First-principles data

crystal, symmetry, system, functional, remark, result
SrYAu2Zn2, P-3m1, "(11-20) facet, 9.1 Å thick film", GGA-PBEsol, doubtful, "near-Fermi-level density of states (DOS, window half-width ≈ 0.2 eV) 0.765 states/eV per atom"
Hg0.0625Cd0.9375S/Zn0.3125Mg0.6875Se on InP(001), -, -, HSE06 + SOC, -, CBO (Zn0.3125Mg0.6875Se relative to Hg0.0625Cd0.9375S) 1.008 eV; VBO (Hg0.0625Cd0.9375S relative to Zn0.3125Mg0.6875Se) 0.026 eV; computed band gap of Hg0.0625Cd0.9375S 1.961 eV; computed band gap of Zn0.3125Mg0.6875Se 2.995 eV
Zr3Tc2Zn, P4/mmm, -, the RPA on formation and cohesion (on r2SCAN's orbitals), from hcp Zr, RPA energy of formation ΔEf -0.38 eV atom⁻¹
BaAg6Te4, Cm, -, r2SCAN+rVV10, -, effective mass of electrons 0.11 mₑ
Na3PaNp2S6, C2/m, -, r²SCAN, -, volume per atom 23.7 A^3/atom
Pu(HPO3)2, P-3m1, -, HSE, -, computed minimum direct energy gap 3.49 eV
HfSb, Cmcm, -, r²SCAN, -, clean-limit coherence length (r2SCAN) 960 nm; clean-limit London penetration depth (r2SCAN) 103 nm; λep⟨(ħω)²⟩ with the r²SCAN functional 82 meV²; electron-phonon-coupling-weighted log-average phonon energy 11.8 meV
LaPdBi, P63/mmc, -, r2SCAN+rVV10, -, reflectance at a wavelength of 450 nm 42 %; reflectance at a wavelength of 550 nm 45 %; reflectance at a wavelength of 633 nm 51 %; reflectance at a wavelength of 650 nm 51 %
Sr9Ir5O24, R-3c, -, HSE, -, computed energy band gap 1.74 eV
K2Mg(H2P2O7)2·2H2O, P-1, -, r²SCAN, -, "RMS atomic displacement (K, a axis, 298 K) 0.171 Å; root-mean-square displacement of potassium atoms along b at 298 K 0.167 Å; K c-axis RMS displacement at 298 K 0.159 Å; RMS atomic displacement (Mg, a axis, 298 K) 0.109 Å; root-mean-square displacement of magnesium atoms along b at 298 K 0.110 Å; Mg c-axis RMS displacement at 298 K 0.105 Å"
CdMg4SSe4, Imm2, -, r²SCAN, -, "wavenumber of the lowest-lying optical phonon at the Brillouin zone centre (negative if imaginary) 43.46 cm⁻¹; κl,avg (300 K) 7.163 W m⁻¹ K⁻¹; mean κ_lat of the monoisotopic crystal at T = 300 K 7.505 W m⁻¹ K⁻¹"
Cs2RbSb2Cl9, P-3m1, -, r2SCAN+rVV10, -, average Bader volume per Cs atom 37.8 Å^3; average Bader volume per Rb atom 31.8 Å^3; average Bader volume per Sb atom 18.0 Å^3; average Bader volume per Cl atom 33.2 Å^3
Cu2SnO3, Imm2, -, r²SCAN, -, incompressibility 53 GPa
MgRu4Si3, Im-3m, -, r²SCAN, -, absorption length at 30.4 nm (TDDFT) 28.1 nm; absorption length at 58.4 nm (TDDFT) 7.0 nm; reflectance at a wavelength of 30.4 nm from time-dependent density functional theory 0.75 %; reflectance at a wavelength of 58.4 nm from time-dependent density functional theory 25.8 %; optical penetration depth at 30.4 nm divided by that at 58.4 nm 4.0
Y3Ru2Pt, P4/mmm, -, GGA-PBEsol, -, formation energy per atom -0.59 eV atom⁻¹
CdInVCl6, C2, -, r2SCAN+U+rVV10, -, net magnetic moment μ 0.22 Bohr magnetons per atom